Simulation summary

AuInS2 (P63/mmc, no. 194) was studied in r2SCAN, where its constant-volume heat capacity at 50 K equals 35.2 J/(mol K), its constant-volume heat capacity at 100 K equals 59.2 J/(mol K), its constant-volume heat capacity at 200 K equals 83.2 J/(mol K), its constant-volume heat capacity at 298 K equals 91.2 J/(mol K), its constant-volume heat capacity at 600 K equals 97.6 J/(mol K) and its constant-volume heat capacity at 1000 K equals 98.8 J/(mol K). Within r2SCAN, Sr4Ir3C5 (C2/m, no. 12) is found to have a ΔE_hull of 23 meV atom⁻¹, an energy of cohesion of 5.78 eV atom⁻¹, a density of states at the Fermi level of 0.38 per eV per atom, a band value of the electronic specific heat coefficient of 10.7 mJ/(mol K²), a density of 7.15 g/cm^3 and a ΔHf (incl. SOC) of -0.224 eV atom⁻¹.